## Nb2WCrC2 (niobium tungsten chromium carbide) (P4mm, tetragonal), (110) facet, film 11.1 angstroms in thickness
DFT-HSE06 results
near-Fermi-level density of states (DOS, window half-width ≈ 0.2 eV): 0.381 states/eV per atom

## Co5PtCu (I4mm)
DFT-PBEsol results
near-Fermi-level density of states (DOS, window half-width ≈ 0.2 eV): 1.008 states/eV per atom
degree of spin polarisation around E_F: -66.99 %
maximum spin magnetic moment on a single atom: 1.705 Bohr magnetons

## YAuCuIn intermetallic (F-43m, cubic)
rMS-RPBEl results
near-Fermi-level density of states (DOS, window half-width ≈ 0.2 eV): 0.373 states/eV per atom
Fermi velocity averaged over the Fermi surface: 7.315 10⁵ m/s

## ZrMo2VSi4 (Pmm2)
DFT-HSE06 results
near-Fermi-level density of states (DOS, window half-width ≈ 0.2 eV): 0.436 states/eV per atom

## TiPtCu2 intermetallic (I4/mmm, tetragonal)
PBEsol+SOC results
near-Fermi-level density of states (DOS, window half-width ≈ 0.2 eV): 0.672 states/eV per atom
Fermi velocity averaged over the Fermi surface: 3.031 10⁵ m/s

## Hf2ZrVN4 (hafnium zirconium vanadium nitride) (Pmmm, orthorhombic), 6 GPa
DFT (LDA) results
near-Fermi-level density of states (DOS, window half-width ≈ 0.2 eV): 0.504 states/eV per atom
maximum spin magnetic moment on a single atom: 0.000 Bohr magnetons

## Ti2Br3ClI2 (Pm), +4.5% shear strain between [001] and [010]
rev-vdW-DF2 results
near-Fermi-level density of states (DOS, window half-width ≈ 0.2 eV): 0.750 states/eV per atom
elastic strain energy: 1.260 meV/atom
σ_shear: 0.311 GPa

## CsCl-type ruthenium monoaluminide, uniaxial strain ε = -4.5% along [111]
DFT-r2SCAN results
near-Fermi-level density of states (DOS, window half-width ≈ 0.2 eV): 0.720 states/eV per atom
Fermi velocity averaged over the Fermi surface: 5.960 10⁵ m/s
Drude plasma energy ħω_p averaged over directions: 8.124 eV
free-carrier plasma energy in the ab plane: 8.061 eV
unscreened plasma frequency along c: 8.250 eV
directionally averaged resistivity–mean free path product: 5.565 10⁻¹⁶ Ω m²

## Au2ZnSnTe4 (gold zinc tin telluride) (I-42m, tetragonal), in the unit cell of Ag2ZnSnTe4
r²SCAN+D3(BJ)-ATM results
near-Fermi-level density of states (DOS, window half-width ≈ 0.2 eV): 0.116 states/eV per atom

## ZrFe4Si2 (zirconium iron silicide) (P4_2/mnm, tetragonal), (100) facet, film 3.4 angstroms in thickness
DFT-HSE06 results
near-Fermi-level density of states (DOS, window half-width ≈ 0.2 eV): 0.466 states/eV per atom
degree of spin polarisation around E_F: -5.83 %
maximum spin magnetic moment on a single atom: 3.035 Bohr magnetons

## MoTiSe3Te (Cm, monoclinic), in the unit cell of HfTiSe3Te
r²SCAN-L results
near-Fermi-level density of states (DOS, window half-width ≈ 0.2 eV): 0.878 states/eV per atom

## Cu3AsS4 (P-43m, cubic), +2.4% equibiaxial strain in (001)
DFT-PBEsol results
near-Fermi-level density of states (DOS, window half-width ≈ 0.2 eV): 0.345 states/eV per atom
elastic strain energy: 5.318 meV/atom
average in-plane normal stress (+ tensile, − compressive): 1.962 GPa